HgZrF6 (space group R-3) by HSE06+BSE → binding energy of the lowest direct exciton 2.652 eV, energy of the lowest bright exciton 5.323 eV, refractive index at 589 nm with excitons 1.600
CsRbH2Cl4 (space group I422) by HSE06+BSE → binding energy of the lowest direct exciton 1.028 eV, energy of the lowest bright exciton 5.577 eV, refractive index at 589 nm with excitons 1.738
Cs3InF6 (space group I4/mmm) by HSE06+BSE → binding energy of the lowest direct exciton 1.829 eV, energy of the lowest bright exciton 5.781 eV, onset of strong absorption (10 per μm) 5.621 eV, reflectance at 589 nm 4.736 %, refractive index at 589 nm 1.556
LiAgC2 (space group P-6m2), +3% biaxial strain in the (0001) plane, other dimensions held by HSE06+BSE → binding energy of the lowest direct exciton 0.499 eV, energy of the lowest bright exciton 3.026 eV, refractive index at 589 nm with excitons 2.345
Sr2LuSbO6 (space group C2/m), on the lattice of Sr2LuBiO6 by HSE06+BSE (remark: doubtful) → binding energy of the lowest direct exciton 0.637 eV, refractive index at 589 nm with excitons 2.002